Simulation summary

1. chalcopyrite MgSiSb₂: DFT-HSE06 conventional cell volume (Z = 4) 481.0 Å³
2. gallium aluminum oxide Ga₄Al₂O₉ in C2/m, No. 12: DFT-r2SCAN conventional cell volume 603.6 Å³, number of formula units Z 4
3. TaS2 in R-3m: r2SCAN+D3(BJ) conventional cell volume (hexagonal axes) 177.5 Å³, number of formula units Z 3
4. gadolinium monosilicide in Pnma, No. 62: revPBE+D3 conventional cell volume 169.0 Å³, number of atoms in the cell 8
5. ScHI₂ in R3m, No. 160: r2SCAN+D3(BJ) conventional cell volume (hexagonal axes) 284.4 Å³, number of formula units Z 3, volume per atom 23.70 Å³
6. NbW3Se8 in Pmm2: rev-vdW-DF2 conventional cell volume 250.2 Å³, number of atoms in the cell 12
7. InNi₂Ga intermetallic in P4/mmm, No. 123: SevenNet-l3i5 (machine-learned potential) conventional cell volume 56.03 Å³, number of formula units Z 1, volume per atom 14.01 Å³
8. cobalt platinum silicide CoPtSi in Pnma, No. 62: DFT-r2SCAN conventional cell volume (Z = 4) 153.1 Å³
9. Ga2PBi in I-42d: DFT-r2SCAN conventional cell volume (16 atoms) 405.2 Å³
10. TaSbSe₅ in I4mm, No. 107: DFT-PBEsol conventional cell volume (Z = 2) 625.0 Å³
11. indium hafnium oxide In₄HfO₈ in C2/m, No. 12: r2SCAN+D3(BJ) conventional cell volume (26 atoms) 377.5 Å³
12. CsBaLaWO₆ in F4̄3m, No. 216: DFT-r2SCAN conventional cell volume (40 atoms) 653.6 Å³
13. cadmium cyanamide in R3̄m, No. 166: DFT-HSE06 conventional cell volume (hexagonal axes) 161.1 Å³, number of formula units Z 3
14. B₃AsO₆ in C2/c, No. 15: DFT-PBEsol conventional cell volume (80 atoms) 1036 Å³
15. RbHf2Ti2N5 in R-3m: DFT-r2SCAN conventional cell volume (hexagonal axes, 30 atoms) 369.6 Å³
16. lithium calcium nickel oxide LiCa₆Ni₃O₁₂ in C2, No. 5: DFT-r2SCAN conventional cell volume 489.3 Å³, number of formula units Z 2